crystal, symmetry, theory, remark, magnetic moment [μB per formula unit]
cubic trimagnesium diphosphide, "Ia-3, #206", r2SCAN+rVV10, -, 0.00
cubic Cd3Mn5O8, "I-43m, #217", r2SCAN+U, -, 0.00
orthorhombic ScTiO3, "Pnma, #62", r2SCAN+U, -, 1.0
monoclinic Sc12Al11AsN24, "Pm, #6", HSE06, -, 0.00
rhombohedral AcGe3, "R-3m, #166", r²SCAN, -, 0.00
Mo5GaGe2, I4/mcm, r²SCAN, -, 0.00
orthorhombic vanadium(II) oxide, "Amm2, #38", r²SCAN, -, 0.00
tetragonal Ba2RuSnO6, "P4/mmm, #123", LAK, another spin order may be lower, 2.16